CuGeSiO5 (P21/m) was studied in r²SCAN+U+rVV10, where its calculated minimum vertical gap of the isolated monolayer minus its band gap equals 0.03 eV, its monolayer ionization potential equals 7.47 eV, its work function difference ΔΦ between the two faces of a free-standing layer equals 0.01 eV, its calculated band gap increase from bulk to freestanding monolayer equals -0.11 eV and its areal magnetization of an isolated monolayer equals 0 μB per nm².